compound	symmetry	method	field gradient Vzz (Y) [×10²¹ V/m²]	field gradient's asymmetry (Y)	field gradient Vzz (Ti) [×10²¹ V/m²]	field gradient's asymmetry (Ti)	quadrupole coupling size (Ti) [MHz]	highest NQR line (Ti) [MHz]
Y2TiIr4Si3	P-4m2	DFT (r2SCAN)	4.02	0.03	1.71	0.00	10.2	2.19